Computed values

anti-CdI2-type tantalum hemicarbide by DFT-r2SCAN => volume of the unit cell (3 atoms) 41.37 Å³